First-principles data

PBEsol+DMFT run on MgNi2O4 [Cmcm] finished: electronic heat capacity coefficient γ = 40.768 mJ/(mol K²)